{"compound": "phosphorus trifluoride", "space_group": "P6_3mc, hexagonal", "method": "HSE06 with spin-orbit coupling", "share of Rashba's pattern in the valence edge's spins in HSE06 [%]": 0.00}